Simulation summary

When Th4N (Pm-3m, cubic) is calculated with Ziman's formula (on r2SCAN's electron-phonon coupling, with PBEsol's spin-orbit correction), the temperature coefficient of the phonon-limited resistivity at 300 K is 0.351 % per K.